Calculated properties

Crystal & Space group & Theory & Film's extinction coefficient k at 365 nm & Film's refractive index n at 365 nm \\
\hline
AgVP$_2$Se$_6$ & #1 & r2SCAN with the gap of HSE06, with independent particles & 0.85 & 3.26 \\